the study of a defect in HSE06 (with r2SCAN+rVV10's lattice and size correction) predicts that a native hafnium interstitial in Zr2HfSe6 (space group P-3m1, trigonal) has a defect's deepest level by HSE06, from the nearer band edge of 0.26 eV.